DFT results

crystal; space group; case; expt.; functional; remark; result
Ca2ScPuN4; P2/m; -; -; HSE06 hybrid DFT; -; theoretical direct gap Eg^dir 1.82 eV
pyrite-type tin dioxide; -; substitutional Cl on the O site; SnO2 (rutile, P42/mnm): defect level below the conduction band = 0.12 eV (for Cl, donor); r2SCAN with HSE06 band edges; further charges may be stable; "(+/0) defect level above the top of the valence band 2.56 eV; donor ionization energy (+/0) 0.01 eV"
tetragonal ZrO2 (001)/ScN (100); -; -; -; r2SCAN+rVV10; -; "work of separation per unit area 1.85 J/m2; minimum distance across the interface d_min 2.06 Å; interface dipole (ID) 1.57 eV"
antiperovskite Ba3SnO(100) surface; -; top layer a half-occupied layer of Ba2O, then BaSn; -; r2SCAN+rVV10; -; half the trace of the surface stress tensor (tensile positive) 0.9 N/m
HfIr3/Ge (111) Schottky contact; -; -; -; r2SCAN meta-GGA; -; specific interfacial energy 1.01 J/m2
La2YSc; C2/m; -; -; r2SCAN meta-GGA; -; bulk elastic modulus 33 GPa
EuCuScS3; Cmcm; -; -; r2SCAN meta-GGA; -; "ΔE_hull 0.0 meV/atom; atomization energy per atom 5.01 eV per atom; density 5.06 g/cm^3"
3C-SiC; F-43m; interstitial Pt, in the growth that favours it most; -; r2SCAN with HSE06 band edges; further charges may be stable; defect formation energy E^f for a mid-gap Fermi level 9.37 eV
EuMgRh; P-62m; -; -; r2SCAN meta-GGA; -; "nearest-neighbour Mg–Rh distance 2.76 Å; nearest-neighbour Eu–Rh distance 3.04 Å"
KRaGdWO6; F-43m; -; -; r2SCAN meta-GGA; -; "valence-band effective DOS at 300 K 7.8e+20 cm⁻³; energy separation to the next valence band of the same spin 0.00 eV; energy offset to the valence-band maximum of the other spin channel 0.01 eV"
CaY3Mn4O12; Pm; -; -; r2SCAN+U; -; "stiffness matrix element C44 108 GPa; stiffness matrix element C55 45.8 GPa; stiffness matrix element C66 85.0 GPa; stiffness matrix element C15 1.7 GPa; stiffness matrix element C25 0.7 GPa; stiffness matrix element C35 9.8 GPa"
YAg2SnCl8; P2/m; -; -; r2SCAN+rVV10; -; "average net Bader charge per Ag atom 0.67 e; average net Bader charge per Y atom 2.17 e; average net Bader charge per Sn atom 1.64 e; average net Bader charge per Cl atom -0.64 e"